Simulation summary

When orthorhombic VErB4 [Pbam] is calculated with r2SCAN, the average Er Bader charge is 1.66 e, the average V Bader charge is 1.13 e and the average B Bader charge is -0.70 e.

When cubic PdNi4Ti [F-43m] is calculated with r2SCAN, the Ti magnetic moment is -0.23 Bohr magnetons, the Ni magnetic moment is 0.39 Bohr magnetons and the Pd magnetic moment is 0.05 Bohr magnetons.

When the magnesium–nitrogen complex (Mg_Zn–N_O) in wurtzite ZnO [P63mc] is calculated with HSE06 (remark: the host may rearrange around Mg_Zn–N_O(+3)), the metastable E(+3/+2) - E_VBM is 0.74 eV and the metastable E_CBM - E(+3/+2) is 1.79 eV.

We ran r2SCAN on orthorhombic GaZnCuNb [Pmmm] and found that its bare intraband plasma frequency ħω_p is 4.49 eV, its minimum unscreened plasma energy over polarizations is 3.93 eV, its energy of the lowest plasmon mode is 15.94 eV, its α_s (opaque sample) is 52 %, its luminous transmittance of a 10 nm thick film is 33 % and its width of the photon-energy range with hyperbolic dispersion is 0.00 eV.

When monoclinic AsTeSe3 [P21/m] is calculated with HSE06 + SOC, the intrinsic S at room temperature along the principal axis with the smallest σ is 3 uV/K, the intrinsic S at T = 600 K along the principal axis with the smallest σ is 3 uV/K and the intrinsic S at T = 900 K along the principal axis with the smallest σ is 7 uV/K.

We ran HSE06 on trigonal YCdCsF6 [P312] (lattice parameters set to RbCdYF6 values) and found that its lowest zone-centre optic mode frequency (negative when imaginary) is 50.69 cm-1.

We ran r2SCAN+rVV10 on orthorhombic AlNaRb2As2 [Ibam] and found that its √⟨u_a²⟩ of Rb at 298 K is 0.152 Å, its u_rms(Rb) along b at 298 K is 0.141 Å, its rms thermal displacement of Rb atoms parallel to c at 298 K is 0.147 Å, its √⟨u_a²⟩ of Na at 298 K is 0.123 Å, its u_rms(Na) along b at 298 K is 0.150 Å and its rms thermal displacement of Na atoms parallel to c at 298 K is 0.125 Å.

We ran r2SCAN + SOC on monoclinic Ag2BaGeSe3S [Cm] and found that its energy separation of the spin-split valence bands is 0.00 meV, its coefficient α of the SOC-induced valence-band spin splitting is 0.09 eV Å, its SOC-induced conduction-band spin splitting is 0.00 meV and its linear spin-splitting coefficient of the conduction band is 0.09 eV Å.

When rhombohedral Bi2SeS2 [R-3m] is calculated with r2SCAN shifted to the HSE06 gap + SOC, the long-wavelength refractive index is 4.08, the electronic part of the relative permittivity (ε_el) is 16.7, the refractive index n (λ = 589 nm) is 4.95, the Δn(λ → ∞) is 0.342, the 589 nm birefringence is 0.483 and the optical absorption edge at 1 μm⁻¹ (direct transitions only) is 0.81 eV.

We ran r2SCAN on monoclinic NiSbTe [P21/c] and found that its electronic density of states at the Fermi level N(E_F) is 0.56 per eV per atom.

When interstitial nickel diffusion in rhombohedral TaLiO3 (doubly positive, unpaired electrons: 2) is calculated with HSE06, the 2D migration barrier in the (0 0 1) plane is 1.94 eV.

We ran rigid-ion Morse (force field) on perovskite ScGdO3 (-3% strain applied along the [001] axis) and found that its lowest zone-centre optic mode frequency (negative when imaginary) is 70.61 cm-1.

When orthorhombic HfCu3Te4 [Pmc21] is calculated with rev-vdW-DF2, the magnetic moment is 0.00 μ_B/atom.

We ran r2SCAN+rVV10 on monoclinic C4H12CuN10O2 [P21/c] and found that its EFG V_zz (Cu) is -15.0 ×10²¹ V/m², its copper electric field gradient (EFG) asymmetry parameter is 0.25, its Cu NQCC (absolute value) is 79.9 MHz, its highest zero-field quadrupole resonance frequency of the Cu nuclei is 40.4 MHz, its EFG V_zz (O) is -13.0 ×10²¹ V/m² and its oxygen electric field gradient (EFG) asymmetry parameter is 0.83.

We ran HSE06 on Gd4Mo4O11 [Pbam] and found that its calculated E_g^dir is 0.75 eV and its calculated band gap with SOC is 0.74 eV.

When orthorhombic Ca2GeSi3 [Imm2] is calculated with r2SCAN, from the optical spectrum, the plasma frequency of the conduction electrons is 4.11 eV.